Calculated properties

Q: What does r²SCAN+D4 give for mercuric telluride [R-3m, #166]?
A: The density ρ is 7.72 g/cm^3 and the density of states at the Fermi energy is 0.036 per eV per atom.
When HgTe (F-43m) is measured, the density is 8.1 g/cm³.

Q: What does r²SCAN+rVV10 give for RaWS4 [I-4]?
A: The volume is 27 Å³ per atom.

Task: estimate the r²SCAN+D4 result for L-SbOF [Pnma].
Answer: density ρ 5.30 g/cm^3 and E_compound − E_competing phases -9 meV/atom

Q: What does r²SCAN+rVV10 give for W2HgAs [P4/nmm]?
A: The E_f is 0.1 eV per atom.

Q: What does r²SCAN+rVV10 give for BaTa2O5F2 [I4/mmm, #139]?
A: The volume is 13 Å³ per atom.

Task: estimate the r²SCAN+D4 result for LuAgOSe [P4/nmm, #129].
Answer: volume 17 Å³ per atom

Q: What does r2SCAN give for SrCdSbH [P6_3mc, #186]?
A: The density ρ is 5.42 g/cm^3 and the atomisation energy per atom is 2.57 eV per atom.

Task: estimate the PBEsol result for C15 LaMg2 [Fd-3m, #227].
Answer: electronic density of states near the Fermi level (within about 0.2 eV) 0.933 states/eV per atom, polarization-averaged intraband plasma energy 3.512 eV and direction-averaged resistivity scaling figure of merit (ρ0λ) 15.47 10⁻¹⁶ Ω m²

Task: estimate the HSE06 result for RbBeP [Cmce, #64].
Answer: computed band gap 1.8 eV

Q: What does PBE give for Ni2Ga3 [P-3m1, #164]?
A: The density ρ is 7.66 g/cm^3, the E_compound − E_competing phases is -31 meV/atom, the atomisation energy per atom is 3.88 eV per atom and the density of states at the Fermi energy is 0.29 per eV per atom.

Q: What does the Wannier-Mott model (on r²SCAN's masses and permittivity) give for LaNb3O6 [P-62m, #189] (remark: by the Wannier-Mott model)?
A: The computed exciton binding energy included in the optical gap is 0.10 eV.

Task: estimate the PET-MAD-S 1.6 (machine-learned potential) result for AlB2-type scandium diboride (6 GPa).
Answer: lowest zone-center optical phonon frequency (negative if imaginary) 444.7 cm^-1

Task: estimate the PBEsol result for the (11-20) surface plane of yttrium orthoaluminate [R-3c, #167] (thickness t = 10.5 Å).
Answer: surface energy 1.4 J/m2

Task: estimate the rVV10 result for GeSb2SeTe3 [R3m, #160] (remark: without LO-TO splitting).
Answer: maximum zone-center phonon frequency (no LO-TO splitting) 166 cm^-1

Task: estimate the PBE result for Li3Ni2Ga3 [Pn-3m, #224].
Answer: density ρ 5.61 g/cm^3, atomisation energy per atom 3.14 eV per atom and density of states at the Fermi energy 0.36 per eV per atom

Task: estimate the r2SCAN result for IrAsSe [P2_13, #198].
Answer: net spin moment 0.0 μB/atom